Calculated properties

compound	symmetry	system	functional	remark	result
rhombohedral Y3NO3	R-3m	-	r2SCAN	-	CBM effective mass 0.58 m_0
monoclinic Nd5As4O12Cl3	P2/c	-	r2SCAN	4f levels left out	theoretical bandgap energy 4.18 eV
Sc4Pd2Ga5	P2/m	-	r2SCAN	-	absorption cross section per particle volume (C_abs/V) for a small sphere immersed in water, 400 to 700 nm 18 μm²/μm³; absorption cross section per particle volume (C_abs/V) for a small sphere immersed in water, 700 to 1350 nm 4.5 μm²/μm³
orthorhombic K8P2S	Immm	-	r2SCAN+rVV10	-	energy above the ground-state hull 21 meV/atom; cohesion energy 2.18 eV per atom; ρ_calc 1.96 g/cc
orthorhombic Nd2PrLaO4Se3	Amm2	-	r2SCAN shifted to the HSE06 gap	-	refractive index in the long-wavelength limit 2.63; ion-clamped dielectric constant 6.94; real refractive index (589 nm) 3.22; optical anisotropy Δn in the long-wavelength limit 1.023; birefringence (λ = 589 nm) 2.171; direct absorption onset at α = 1 μm⁻¹ 2.31 eV
hexagonal Ge2Sb2Te5(01-11) surface	P-3m1	terminated by half a plane of Te, with Te and Sb beneath	r2SCAN+rVV10	-	γ_surf 0.46 J/m^2
monoclinic InBiS3	P21/m	-	r2SCAN+rVV10	-	B/G ratio 1.84; longitudinal elastic wave velocity (v_l) 3.55 km/s; transverse wave speed c_T 1.99 km/s; mean sound velocity v_m 2.21 km/s; Debye temperature θ_D 226 K; glass limit of κ_lat 0.49 W m-1 K-1
Ba2Sn7	R-3m	-	r2SCAN	-	color coordinate L* 88; a* 0.00; b* (CIELAB color) 4; C*_ab 4
Sc4Ga2O	I4/mmm	temperature: 300	Boltzmann equation in PET-OMat, on a structure that the potential relaxed and DFT didn't	-	avg. phonon linewidth/frequency (300 K, BTE, ML potential) 1.48 %; ratio of coherences' conductivity κ_C to total lattice thermal conductivity at 300 K (Boltzmann equation, machine-learned force field) 3.19 %; relative contribution of four-phonon processes to the scattering of heat-carrying modes at 300 K, from the Boltzmann transport equation with a machine-learned potential 12.9 %; κ-weighted median phonon MFP (MLIP, BTE, 300 K) 15.6 nm
tetragonal Ni15Mn4Hf	P4/mmm	-	r2SCAN	-	d_NN(Mn–Ni) 2.50 Å; shortest Ni–Ni distance 2.50 Å; d_NN(Hf–Ni) 2.54 Å
Rb3GaO3	C2/m	-	r2SCAN	-	valence-band hole effective mass at an angle of 13° to the reciprocal axis a* 9.8 m_0; effective mass of holes at 13° to the c-axis 20 m_0; effective mass of holes in the b direction 36 m_0
tetragonal AlSr2BaO4F	I4/mcm	Sr-site vacancy (VSr), Δμ at the growth limit of lowest defect ΔH_f	r2SCAN with HSE06 band edges	further charges may be stable	defect formation energy of the -1 charge state for E_F at the valence band edge 3.67 eV; defect formation energy of the -2 charge state for E_F at the valence band edge 5.29 eV
pyrite-type RuSe2	-	-	r2SCAN	-	theoretical minimum direct band gap 0.82 eV
full-Heusler Ni2HfSn	Fm-3m	(111) surface, ending in half a plane of Sn over Ni	r2SCAN	-	displacement of surface tin atoms away from the middle of the slab -0.11 Å
orthorhombic VKTe3	C2221	-	HSE06	without LO-TO splitting	ω_max(Γ) 314 cm⁻¹
NiSc7Cl12	R-3	-	r2SCAN	-	magnetic moment 0.05 μ_B/atom